[r2SCAN+rVV10 with HSE06 band edges] 2H-molybdenum disulphide in P63/mmc, Br_S center: no. of unpaired e⁻ (charge +1) = 0.00, no. of unpaired e⁻ (charge 0) = 1, no. of unpaired e⁻ (charge -1) = 2
[r2SCAN with HSE06 band edges] RbLaW2O8 in C2/m, La on W's site, site 4h at 0 0.34 0.5: no. of unpaired e⁻ (charge 0) = 1, no. of unpaired e⁻ (charge -1) = 0.00, no. of unpaired e⁻ (charge -2) = 1, no. of unpaired e⁻ (charge -3) = 0.00
[r2SCAN with HSE06 band edges] Zr3Y4O12 in P-1, Zr_i center: no. of unpaired e⁻ (charge +4) = 0.00, no. of unpaired e⁻ (charge +3) = 1, no. of unpaired e⁻ (charge +2) = 0.00, no. of unpaired e⁻ (charge +1) = 1, no. of unpaired e⁻ (charge -1) = 1
[r2SCAN with HSE06 band edges] RuPS in P21/c, O_S center (remark: further charges may be stable): no. of unpaired e⁻ (charge 0) = 0.00, no. of unpaired e⁻ (charge -1) = 1, no. of unpaired e⁻ (charge -2) = 0.00
[r2SCAN with HSE06 band edges] orthorhombic perovskite calcium titanate, Va_Ti center (remark: By its imaginary polar vibration the perfect crystal would distort at 0 K, and these numbers are for the undistorted form): no. of unpaired e⁻ (charge +2) = 0.00, no. of unpaired e⁻ (charge +1) = 1, no. of unpaired e⁻ (charge 0) = 0.00, no. of unpaired e⁻ (charge -4) = 0.00
[r2SCAN with HSE06 band edges] hexagonal La2O3 in P-3m1, Cr on La's site: no. of unpaired e⁻ (charge -3) = 4
[r2SCAN with HSE06 band edges] pseudocubic Si3P4 in P-43m, Nb_Si center: no. of unpaired e⁻ (charge +1) = 0.00, no. of unpaired e⁻ (charge 0) = 1
[r2SCAN with HSE06 band edges] TiAs2O7 (titanium pyroarsenate) in C2/c, Mo_As center (remark: further charges may be stable): no. of unpaired e⁻ (charge +1) = 0.00, no. of unpaired e⁻ (charge 0) = 1, no. of unpaired e⁻ (charge -2) = 1, no. of unpaired e⁻ (charge -3) = 0.00
[r2SCAN with HSE06 band edges] Zn2SnO4 in P4122, Zn on Sn's site (remark: further charges may be stable): no. of unpaired e⁻ (charge -1) = 1, no. of unpaired e⁻ (charge -2) = 0.00
[r2SCAN with HSE06 band edges] CdCu2SiSe3S in Cm, vanadium replacing Cu: no. of unpaired e⁻ (charge +2) = 2, no. of unpaired e⁻ (charge +1) = 3, no. of unpaired e⁻ (charge 0) = 4
[r2SCAN with HSE06 band edges] 4H-aluminum nitride, Va_N center, on the 2a site, fractional coordinates 0, 0, 0.31: no. of unpaired e⁻ (charge +3) = 0.00, no. of unpaired e⁻ (charge +2) = 1, no. of unpaired e⁻ (charge +1) = 0.00, no. of unpaired e⁻ (charge 0) = 1, no. of unpaired e⁻ (charge -1) = 0.00
[r2SCAN+rVV10 with HSE06 band edges] NbAu3Te4 in P-43m, Sb_Te center: no. of unpaired e⁻ (charge 0) = 1, no. of unpaired e⁻ (charge -1) = 0.00
[r2SCAN with HSE06 band edges] Li2(OH)I in Pnma, H vacancy: no. of unpaired e⁻ (charge +1) = 0.00, no. of unpaired e⁻ (charge 0) = 1, no. of unpaired e⁻ (charge -1) = 0.00
[r2SCAN with HSE06 band edges] Y2CaO4 in Cmcm, Li_Ca center: no. of unpaired e⁻ (charge +1) = 0.00, no. of unpaired e⁻ (charge 0) = 1, no. of unpaired e⁻ (charge -1) = 0.00
[r2SCAN with HSE06 band edges] BaGaF5 in P212121, Mg on Ga's site (remark: further charges may be stable): no. of unpaired e⁻ (charge 0) = 1, no. of unpaired e⁻ (charge -1) = 0.00